Calculated properties

Calculations on BaSrHf2N4 (No. 129) with r2SCAN meta-GGA yield a cell volume V of 277.0 Å³, a number of formula units Z of 2 and a volume per atom of 17.31 Å³.